compound  symmetry  case  method  lowest optical phonon frequency at Γ (imaginary shown as negative) [cm⁻¹]
HfPt2Au  I4/mmm  -0.5% biaxial strain in the (001) plane  HSE06  110.0